NiTe (R-3m, rhombohedral) | DFT-PBEsol | electrical resistivity anisotropy ratio (max/min): 1.90 | ρel-ph (T = 300 K, lowest-resistivity direction): 15.11 micro-ohm cm | square-wire resistivity ρ (w = 8 nm, T = 300 K): 25.0 micro-ohm cm | Drude scattering time τ at room temperature: 10.8 fs | DFT-PBEsol intraband plasma frequency: 5.02 eV | phonon-limited electrical resistivity at 77 K from the Ziman formula: 3.49 micro-ohm cm
Ga2Ti2V2N3 (P-3m1, trigonal) | DFT-r2SCAN | theoretical density: 6.21 g/cc | energy relative to competing phases: 37 meV per atom | atomization energy per atom: 5.53 eV/atom | N(EF): 0.22 per eV per atom
Mn2FeGe3 (Cmmm) | DFT-r2SCAN | maximum atomic magnetic moment μ_max: 2.44 Bohr magnetons | spontaneous magnetization: 0.81 T | absolute value of the spin polarization at EF: 7 % | lowest energy among non-FM spin configurations, referenced to FM: 8 meV per magnetic atom
Ba2HfMoO6 (P4/mmm) | r2SCAN+U | ΔHf: -3.19 eV/atom
EuZn2Sb2 (P-3m1, trigonal) | DFT-r2SCAN | incompressibility: 49 GPa
Cs2SrPbI6 (P4/mmm, tetragonal) | HSEsol | mean atomic volume: 50.2 A^3/atom
LiGaAl (P63/mmc) | DFT-PBEsol | density of states within about 0.2 eV of the Fermi energy: 0.309 states/eV per atom | Drude ħω_p (rms average over x, y and z): 7.134 eV | intraband plasma energy for polarisation parallel to the basal plane: 5.418 eV | Drude plasma frequency for light polarized along c: 9.694 eV | direction-averaged ρλ: 10.11 10⁻¹⁶ Ω m² | ρ0λ within the basal plane: 14.61 10⁻¹⁶ Ω m²
Tl2MgSnSe4 (P42/mcm) | r2SCAN+rVV10 | theoretical density: 6.38 g/cc | atomization energy per atom: 3.29 eV/atom